Computed values

compound & space group & method & result \\
\hline
LaCoGa2Bi intermetallic & P4/mmm & PBEsol & volume of the unit cell (Z = 1) 109.6 Å³ \\
KCuMnS2 (potassium copper manganese sulfide) & I-4m2 & r2SCAN & unit cell volume 203.7 Å³; number of formula units Z 2; volume per atom 20.37 Å³ \\
MgTi4Fe2 intermetallic & I4/mmm & r2SCAN & cell volume V (14 atoms) 222.6 Å³ \\
TaAs (tantalum arsenide) & R3m & OFR2 & cell volume V (hexagonal axes, 12 atoms) 209.1 Å³ \\
Tl2Ge2O7 & P21/c & r2SCAN & cell volume V (22 atoms) 302.5 Å³; volume per atom 13.75 Å³ \\
LiCd2ScTe4 (lithium cadmium scandium telluride) & Fmm2 & PET-OMat-S (machine-learned potential) & unit cell volume 1125 Å³; number of atoms in the cell 32 \\
Nb5Mo4 intermetallic & P-3m1 & HISS & cell volume V (9 atoms) 148.9 Å³; volume per atom 16.54 Å³ \\
HfZr3Pd8 & Immm & r2SCAN & unit cell volume (24 atoms) 410.0 Å³ \\
HfNb3 intermetallic & P4/mmm & PET-OMAD-S (machine-learned potential) & cell volume V 73.31 Å³; number of atoms in the cell 4; volume per atom 18.33 Å³ \\
LaPtPdIn2 & P4/nmm & PET-OMat-S (machine-learned potential) & unit-cell volume (10 atoms) 231.2 Å³ \\
TlCuCoS2 (thallium copper cobalt sulfide) & Cc & r2SCAN & volume of the unit cell 414.8 Å³; number of formula units Z 4 \\
Ga2AlAs3 & P3m1 & PET-MAD-S 1.6+D3(BJ) (machine-learned potential) & unit-cell volume 134.9 Å³; number of atoms in the cell 6 \\
TlHgF2 (thallium mercury fluoride) & I4/mmm & r2SCAN+rVV10 & unit cell volume 302.4 Å³; number of formula units Z 4 \\
Ag & Im-3m & PET-OMat-S (machine-learned potential) & cell volume (2 atoms) 35.81 Å³ \\
Pb2ZrS3Se3 & P3m1 & rVV10 & cell volume V 234.1 Å³; number of formula units Z 1 \\
Lu3Mn3Ga2Si (lutetium manganese gallium silicide) & P-62m & r2SCAN & cell volume V (9 atoms) 168.8 Å³ \\